Computed values

Within r2SCAN+rVV10, Pb2KBr5 [I4/mcm, no. 140] is found to have a cell volume V (32 atoms) of 985.6 Å³.
Within r2SCAN, cubic NaSbO3 [Fd-3m, no. 227] is found to have a volume of the conventional unit cell (80 atoms) of 1080 Å³.
Ga6Ca5 [Cmmm, no. 65] was studied in r2SCAN, where its volume of the conventional unit cell equals 557.0 Å³ and its number of atoms in the cell equals 22.
CdTi [P4/nmm, no. 129] was studied in r2SCAN, where its conventional cell volume (Z = 2) equals 75.24 Å³.
Within r2SCAN, Sc4GaGe3O4 [P-42m] is found to have a cell volume (Z = 1) of 188.2 Å³.
Within PBE, Ni2CoMn [Pmmm, no. 47] is found to have a unit cell volume (Z = 1) of 45.84 Å³.
Within MACE-MPA-0+D3(BJ) (machine-learned potential), SnSSe [Cmc21, no. 36] is found to have a volume of the unit cell (12 atoms) of 286.4 Å³.
Within BLYP, Ba4B11O20F [Cmc21, no. 36] is found to have a volume of the unit cell (144 atoms) of 1875 Å³.